Crystal, Functional, Electron barrier from ZnSe into Zn0.5625Cd0.4375S [eV], Hole barrier from ZnSe into Zn0.5625Cd0.4375S [eV], Calculated energy gap of ZnSe [eV], Calculated energy gap of Zn0.5625Cd0.4375S [eV]
junction between ZnSe and ZnxCd1−xS (x = 0.5625) on a (001) ZnSe substrate, HSE06 with spin–orbit coupling, -0.306, 0.584, 2.323, 2.601